According to r²SCAN, a (0001) slab of MgHfN2 in R-3m has an adsorption energy of whole CH4 in r2SCAN of -0.14 eV. At the r²SCAN level, the (11-21) surface of NiRhGe in P-62m shows an adsorption energy of whole CH4 in r2SCAN of -0.23 eV. At the r²SCAN level, a (101) slab of TmNi2P2 in Pnma shows an adsorption energy of whole CH4 in r2SCAN of -0.30 eV.